Simulation summary

DFT (r2SCAN) gives NiAuGa in Cmcm an interband imaginary permittivity ε″ at 0.5 eV of 50, an interband imaginary permittivity ε″ at 0.75 eV of 44, an interband imaginary permittivity ε″ at 1 eV of 55, an interband imaginary permittivity ε″ at 1.25 eV of 22, an interband imaginary permittivity ε″ at 1.5 eV of 17 and an interband imaginary permittivity ε″ at 2 eV of 14. DFT (r2SCAN) gives La2ZnSi3 in Fmmm a La 5d partial density of states at the Fermi level per eV per La atom of 0.29, a La 4f partial density of states at the Fermi level per eV per La atom of 0.077, a Zn 3d partial density of states at the Fermi level per eV per Zn atom of 0.007 and a Si 3p partial density of states at the Fermi level per eV per Si atom of 0.10. DFT (r2SCAN) gives HfGeO4 in I41/amd (at 300 K) a cubic anharmonic force as a percentage of the harmonic force at classical thermal displacements of 13, a 100 × τ_4ph⁻¹/τ_total⁻¹ for heat-carrying modes of 4 and a 100 × κ_C/(κ_P + κ_C) of 3. DFT (r2SCAN) gives BaSrCa2In4 in R-3m a reflectance at 450 nm of 62 %, a reflectance at 550 nm of 59 %, a reflectance at 633 nm of 65 % and a reflectance at 650 nm of 66 %.